According to LDA, CuNb3 (Pm-3n, no. 223) has a unit cell volume of 126.4 Å³ and a number of formula units Z of 2. According to OFR2, MoW2Nb2C5 (P3m1, no. 156) has a unit cell volume (Z = 1) of 108.0 Å³ and a volume per atom of 10.80 Å³. At the LDA level, iridium monosilicide (IrSi) (Pm-3m, no. 221) shows a unit cell volume (2 atoms) of 26.02 Å³. At the MACE-MPA-0 (machine-learned potential) level, NbRh8 (I4/mmm) shows a unit cell volume (18 atoms) of 261.8 Å³.